DFT results

## Li2RhAl (F-43m, No. 216), +3.6% uniaxial strain along [110]
vdW-DF results
N(E) within ~0.2 eV of E_F: 0.354 states/eV per atom
mean carrier speed at the Fermi energy: 7.253 10⁵ m/s
uniaxial stress (tension positive): 3.487 GPa

## Ti2NbCN2 (P3m1)
r2SCAN meta-GGA results
N(E) within ~0.2 eV of E_F: 0.375 states/eV per atom

## Ti2RuCu (P4mm)
r2SCAN meta-GGA results
N(E) within ~0.2 eV of E_F: 0.896 states/eV per atom
mean carrier speed at the Fermi energy: 2.756 10⁵ m/s
direction-averaged Drude plasma frequency: 3.990 eV
ab-plane unscreened plasma frequency: 3.794 eV
Drude ħω_p (c-axis component): 4.356 eV
ρ_0λ averaged over transport directions: 10.24 10⁻¹⁶ Ω m²

## CaRu2P2 (I4/mmm, No. 139), on the lattice of LaRu2P2
r2SCAN meta-GGA results
N(E) within ~0.2 eV of E_F: 0.331 states/eV per atom
direction-averaged Drude plasma frequency: 4.075 eV
ab-plane unscreened plasma frequency: 4.067 eV
Drude ħω_p (c-axis component): 4.092 eV
ρ_0λ averaged over transport directions: 18.50 10⁻¹⁶ Ω m²
in-plane ρλ product: 18.76 10⁻¹⁶ Ω m²

## fcc Cu, +1.6% biaxial strain in the (001) plane, other dimensions held
DFT (PBEsol) results
N(E) within ~0.2 eV of E_F: 0.304 states/eV per atom
mean carrier speed at the Fermi energy: 10.78 10⁵ m/s
direction-averaged Drude plasma frequency: 8.964 eV
ab-plane unscreened plasma frequency: 8.972 eV
Drude ħω_p (c-axis component): 8.948 eV
ρ_0λ averaged over transport directions: 6.657 10⁻¹⁶ Ω m²
lab value: unstrained Cu (Fm-3m): plasma energy = 9.3 eV (bulk), plasma energy = 8.9 eV, plasma energy = 9.3 eV (bulk, Drude parameter)

## TaGeSi (P4/nmm, No. 129), on the lattice of WGeSi
DFT (PBEsol) results
N(E) within ~0.2 eV of E_F: 0.257 states/eV per atom
direction-averaged Drude plasma frequency: 5.797 eV
ab-plane unscreened plasma frequency: 6.141 eV
Drude ħω_p (c-axis component): 5.038 eV
ρ_0λ averaged over transport directions: 12.63 10⁻¹⁶ Ω m²
in-plane ρλ product: 11.62 10⁻¹⁶ Ω m²

## LaB6 (Pm-3m, No. 221), at 10 GPa
PW91 results
N(E) within ~0.2 eV of E_F: 0.122 states/eV per atom

## gamma TiAl, +1.5% biaxial strain in the (001) plane
DFT (PBE) results
N(E) within ~0.2 eV of E_F: 0.901 states/eV per atom
mean carrier speed at the Fermi energy: 3.688 10⁵ m/s